Simulation summary

formula	space group	case	method	result
tetragonal CuBSe2(110) with a tetragonal V3B2(100) overlayer	-	-	r2SCAN+rVV10	minimum distance across the interface d_min 1.68 Å; interface dipole potential -1.26 eV
K3BP2	C2/c	neutral boron-site vacancy, periodic cell with 24 atoms	GGA-PBEsol	total magnetic moment per cell 1 μB; maximum atom-resolved spin moment 0.174 μB
LaAtCl2	P21/m	-	r2SCAN shifted to the HSE06 gap + SOC	refractive index n along [100] at λ = 589 nm 2.18; index of refraction for b-polarized light (589 nm) 2.30; refractive index at 589 nm normal to the ab plane 2.33
(210) perovskite SrIrO3 surface	Pnma	-	r²SCAN	surface energy per unit area 1.19 J/m2
orthorhombic SrCuO2	-	sodium dopant on a strontium site, on 1 of 8 sublattice sites	r²SCAN	energy of substitution 2.98 eV
La2O(CN2)2	C2/c	-	r²SCAN	average La Bader charge 2.16 e; average C Bader charge 1.68 e; average O Bader charge -1.35 e; average N Bader charge -1.58 e
Rb2SiTeSe2	C2/m	-	r2SCAN+rVV10	distance to the convex hull 1 meV atom⁻¹; cohesive energy 3.43 eV/atom; theoretical density 3.84 g/cc; formation energy with SOC -1.027 eV/atom
GaAlSb2	I-42d	-	r2SCAN and r2SCAN+rVV10	ε_s 13.4
Ta2V0.5Fe0.5O6	P42/mnm	random solid solution	HSE	theoretical E_gap 1.60 eV
Ta3NbMn8	P3m1	-	r²SCAN	orbital-resolved DOS at E_F for Ta 5d (eV⁻¹ per Ta atom) 0.89; orbital-resolved DOS at E_F for Nb 4d (eV⁻¹ per Nb atom) 0.95; orbital-resolved DOS at E_F for Mn 3d (eV⁻¹ per Mn atom) 0.54
tetragonal CsAgCl2	-	-	r2SCAN+rVV10 and r2SCAN	α_e 3.04; electron polaron binding energy 59 meV; electron polaron effective mass 0.68 m₀; Fröhlich polaron coupling constant for holes 8.61; mean polar LO phonon energy 19 meV
Ti2Se	P63/mmc	-	r²SCAN	enthalpy of formation -0.81 eV/atom
NaBaLaCl6	P-31c	-	r2SCAN+rVV10	ab-plane hole mass 19 m₀; hole mass parallel to the c-axis 3.9 m₀
MoNiAl2	P4mm	-	GGA-PBEsol	lowest zone-centre optic mode frequency (negative when imaginary) 123.0 1/cm
Zr9Mo4S	P63/mmc	-	r²SCAN	orbital-resolved DOS at E_F for Zr 4d (eV⁻¹ per Zr atom) 0.88; orbital-resolved DOS at E_F for Mo 4d (eV⁻¹ per Mo atom) 0.60; orbital-resolved DOS at E_F for S 3p (eV⁻¹ per S atom) 0.043
TiCoNiZn	F222	-	LDA	mean atomic volume 11.5 Å³/atom